DFT results

formula; symmetry; method; remark; result
MgPd2Ag; P4/mmm, No. 123; MS1; doubtful: it relaxed to a cell whose proportions differ from the given one's by over 8%; cell volume (4 atoms) 62.34 Å³
Ga4TeSe2S; R3m, No. 160; PBE+D3(BJ); -; "cell volume (hexagonal axes) 599.9 Å³; number of formula units Z 3"